Simulation summary

Co₃Ag₃Sb₄ (space group Pm, No. 6) was studied in r²SCAN+rVV10, where its cell volume V equals 1432 Å³ and its number of formula units Z equals 8.